- ordered K₀.₇₅Na₀.₂₅H (#65): r2SCAN formation energy -0.26 eV/atom